Calculated properties

## AgTeO₄ (space group C2/c, monoclinic)
r²SCAN shifted to the HSE06 gap results
theoretical onset above band gap: 0.12 eV
onset of direct absorption at 10 per μm: 1.95 eV
efficiency of an ideal solar cell 0.5 μm thick by direct absorption: 24.7 %

## Mn₂GeSe₄ (space group Pnma, orthorhombic)
r²SCAN shifted to the HSE06 gap results
theoretical onset above band gap: 0.49 eV
onset of direct absorption at 10 per μm: 2.53 eV
direct absorption at 589 nm: 2.7 per μm
efficiency of an ideal solar cell 0.5 μm thick by direct absorption: 18.4 %

## SrCd₃O₄ (space group Cmmm, orthorhombic)
r²SCAN shifted to the HSE06 gap results
theoretical onset above band gap: 0.78 eV
onset of direct absorption at 10 per μm: 3.28 eV
direct absorption at 589 nm: 0.48 per μm
efficiency of an ideal solar cell 0.5 μm thick by direct absorption: 11.4 %

## CaBiO₂At (space group I4mm, tetragonal)
r²SCAN shifted to the HSE06 gap + spin-orbit coupling results
theoretical onset above band gap: 0.07 eV
onset of direct absorption at 10 per μm: 2.99 eV
direct absorption at 589 nm: 8.5 per μm
efficiency of an ideal solar cell 0.5 μm thick by direct absorption: 30.1 %